## Sr2YMn3O8 (P4/mmm)
r²SCAN+U results
cell volume: 171.1 Å³
number of formula units Z: 1
volume per atom: 12.22 Å³

## CdHg5S2Se2Te2 (C2)
DFT-r2SCAN results
volume of the unit cell (24 atoms): 724.7 Å³

## Al6SbPAs4 (Cm)
PET-OMAD-S (machine-learned potential) results
volume of the conventional unit cell: 561.2 Å³
number of atoms in the cell: 24

## Li6MoO6 (R-3)
DFT-r2SCAN results
unit cell volume (hexagonal axes): 362.1 Å³
number of formula units Z: 3

## L10 NiCu (P4/mmm)
DFT-PBEsol results
conventional cell volume (2 atoms): 21.55 Å³

## Y3Ga4N7 (C2/m)
PET-OMat-S (machine-learned potential) results
unit cell volume (Z = 2): 346.2 Å³

## NaNi2VS4 (P-42m)
DFT-r2SCAN results
unit-cell volume: 180.2 Å³
number of formula units Z: 1
volume per atom: 22.52 Å³

## LaAg2Pb2 (I4/mmm)
DFT-r2SCAN results
unit cell volume: 265.5 Å³
number of atoms in the cell: 10
volume per atom: 26.55 Å³

## Pr3Sn (Pm-3m)
DFT-r2SCAN results
unit cell volume: 124.4 Å³
number of formula units Z: 1
volume per atom: 31.09 Å³

## La4Y2PSb5 (P-1)
PET-OMat-S (machine-learned potential) results
conventional cell volume: 383.9 Å³
number of formula units Z: 1
volume per atom: 31.99 Å³

## Ba3O2(CN2) (P-3m1)
HSE06+D3 results
unit cell volume (8 atoms): 158.4 Å³

## Al5PAs4 (Imm2)
DFT-PBEsol results
conventional cell volume: 448.0 Å³
number of formula units Z: 2
volume per atom: 22.40 Å³

## BaSrNiF6 (P3m1)
LDA+U results
cell volume (Z = 1): 114.7 Å³

## K4H3F (I4/mmm)
DFT-r2SCAN results
volume of the conventional unit cell (Z = 2): 341.6 Å³
volume per atom: 21.35 Å³

## corundum-type vanadium sesquioxide (R-3c)
DFT-r2SCAN results
conventional cell volume (hexagonal axes, 30 atoms): 301.7 Å³

## Hf2CoRh (P4/mmm)
DFT-r2SCAN results
unit cell volume (Z = 1): 64.69 Å³
volume per atom: 16.17 Å³

## Pd3AlPb2Br2 (Imm2)
optB88-vdW results
cell volume V: 411.7 Å³
number of formula units Z: 2

## monoclinic zirconia
DFT-PBE results
unit-cell volume: 144.5 Å³
number of formula units Z: 4
volume per atom: 12.05 Å³

## Co2Sn2Ge (Cmcm)
DFT-r2SCAN results
volume of the conventional unit cell (20 atoms): 360.2 Å³
volume per atom: 18.01 Å³

## MgSiO3 (R3c)
rigid-ion Morse (force field) results
cell volume (hexagonal axes, 30 atoms): 266.9 Å³

## In2SiS (R3m)
DFT (LDA) results
unit cell volume (hexagonal axes, 12 atoms): 315.0 Å³

## Sr2FeNbO6 (strontium iron niobate) (Fm-3m)
DFT-r2SCAN results
cell volume V (Z = 4): 503.2 Å³

## ordered Ge0.25Si0.75 (P-4m2)
GFN1-xTB (tight binding) results
volume of the conventional unit cell: 90.20 Å³
number of atoms in the cell: 4

## Pd5Cu3 (P6_3/mcm)
r²SCAN+D3(BJ)-ATM results
volume of the conventional unit cell: 223.5 Å³
number of atoms in the cell: 16